Simulation summary

HSE predicts that Ca2CuFeO3Se in P4/nmm, no. 129 (remark: other calculations of this phase find no net moment) has a total magnetic moment of 5.00 μB per formula unit.